Calculated properties

When the rubidium calcium zinc sulfide Rb2CaZn2S4 (C2/m, No. 12) is calculated with DFT (r2SCAN), the unit cell volume (18 atoms) is 450.8 Å³. When intermetallic MgLa2Ag (Fm-3m, No. 225) is calculated with r2SCAN+SOC, the unit cell volume (16 atoms) is 474.9 Å³ and the volume per atom is 29.68 Å³. When zincblende zinc telluride is calculated with DFT (PBE), the unit cell volume (8 atoms) is 236.0 Å³ and the volume per atom is 29.50 Å³. When LiFe2F6 (P21) is calculated with r2SCAN+U, the unit cell volume (Z = 2) is 203.6 Å³. We ran DFT (r2SCAN) on Sn3GeO8 (Immm, No. 71) and found that its unit cell volume is 274.1 Å³ and its number of formula units Z is 2. We ran PET-OMat-S (machine-learned potential) on intermetallic Ir3Co2 (Cmmm, No. 65) and found that its unit cell volume (Z = 2) is 131.6 Å³ and its volume per atom is 13.16 Å³. When intermetallic Ti3PbBi2 (P-6m2, No. 187) is calculated with DFT (r2SCAN), the unit cell volume is 140.9 Å³, the number of atoms in the cell is 6 and the volume per atom is 23.49 Å³. We ran hybrid DFT (HSE06) on GaAl3As4 (P63mc) and found that its unit cell volume is 367.4 Å³ and its number of atoms in the cell is 16. We ran PET-OMat-S (machine-learned potential) on intermetallic Fe3Pd (P-3m1, No. 164) and found that its unit cell volume (Z = 4) is 191.6 Å³. We ran DFT (r2SCAN) on Hf2CuSi3 (Cmcm) and found that its unit cell volume (Z = 16) is 1496 Å³. We ran rev-vdW-DF2 on Mo4SeTe7 (P3m1, No. 156) and found that its unit cell volume is 296.4 Å³ and its number of atoms in the cell is 12. When Ti4C3Sb2 (P-3m1, No. 164) is calculated with DFT (r2SCAN), the unit cell volume (9 atoms) is 136.2 Å³.